First-principles data

| Crystal | Space group | Method | Volume [Å³ per atom] |
|---|---|---|---|
| Am6TeO12 | #148 | DFT (r2SCAN) | 14.9 |